compound  space group  functional  site moments (Ag) [μB]  site moments (O) [μB]
Ag$_{3}$GeO$_{4}$  P-43n  r²SCAN  0.16  0.12